First-principles data

* Lu$_6$AsS$_4$ (space group Cmcm): r2SCAN unit-cell volume (44 atoms) 903.9 Å³
* ScSi$_2$TaO$_8$ (space group I-4m2): SG4 unit-cell volume 248.8 Å³, number of formula units Z 2
* Nb$_4$CuAg (space group P4mm): HSEsol unit-cell volume 98.82 Å³, number of atoms in the cell 6
* FeRh$_3$ (space group P6$_3$/mmc): r2SCAN unit-cell volume (8 atoms) 107.7 Å³